Calculated properties

At the r²SCAN level, TaNb2Tc3 (P4/mmm, No. 123) shows a wavelength (dip in reflectance) of 430 nm and a reflectance (dip in reflectance) of 57 %.